Calculated properties

r2SCAN run on Al8Ru3Fe [#71] finished: formation energy per atom = -0.6 eV/atom
r2SCAN+rVV10 run on SnGaBa2S5 [#36], 119Sn Mössbauer parameters finished: tin isomer shift referenced to SnO2 or CaSnO3 = 2.56 mm/s, Sn Mössbauer ΔEQ = 0.60 mm/s, EFG tensor eigenvalue Vzz for Sn = -6.98 ×10²¹ V/m², asymmetry parameter of the electric field gradient at Sn = 0.43
r2SCAN run on Zn5Co2Ti4 [#10] finished: EFG tensor eigenvalue Vzz for Co = 5.90 ×10²¹ V/m², asymmetry parameter of the electric field gradient at Co = 0.38, Co quadrupolar coupling constant CQ (absolute value) = 59.9 MHz, highest-frequency Co NQR line = 12.6 MHz
r2SCAN run on HfRuGa [P-62m] finished: Fermi-level density of states = 0.68 per eV per atom
r2SCAN run on SnCuLaS3 [#11] finished: stiffness coefficient c11 = 91.8 GPa, stiffness coefficient c12 = 23.5 GPa, stiffness coefficient c13 = 28.6 GPa, stiffness coefficient c22 = 117 GPa, stiffness coefficient c23 = 33.9 GPa, stiffness coefficient c33 = 66.7 GPa
r2SCAN run on Ba6IrPt2Au [R3] finished: total spin magnetic moment with spin-orbit coupling = 0.47 μB per formula unit